Simulation summary

tetragonal CsBr₂F₁₁ (I4/mcm) / r2SCAN / electrons per atom (filled shells, Cs 5p) 6.0 / band centre from the valence band top (filled shells, Cs 5p) -4.89 eV / electrons per atom (filled shells, Br 4p) 2.1 / band centre from the valence band top (filled shells, Br 4p) -7.46 eV / electrons per atom (filled shells, F 2p) 5.4 / band centre from the valence band top (filled shells, F 2p) -2.95 eV
tetragonal La-Pt-Ga-Sn compound La₂Pt₄Ga₃Sn (P4̄m2) / r2SCAN / electrons per atom (filled shells, Sn 5p) 2.6 / band centre from the Fermi level (filled shells, Sn 5p) -3.49 eV
tetragonal Ni-Pt-Au compound Ni₂Pt₃Au (P4/mmm) / r2SCAN / electrons per atom (filled shells, Ni 3d) 8.7 / band centre from the Fermi level (filled shells, Ni 3d) -2.21 eV / electrons per atom (filled shells, Pt 5d) 9.0 / band centre from the Fermi level (filled shells, Pt 5d) -3.36 eV / electrons per atom (filled shells, Au 5d) 9.7 / band centre from the Fermi level (filled shells, Au 5d) -4.42 eV
orthorhombic TlSO₃F (Pnma) / r2SCAN / electrons per atom (filled shells, O 2p) 4.8 / band centre from the valence band top (filled shells, O 2p) -2.66 eV / electrons per atom (filled shells, F 2p) 5.5 / band centre from the valence band top (filled shells, F 2p) -4.80 eV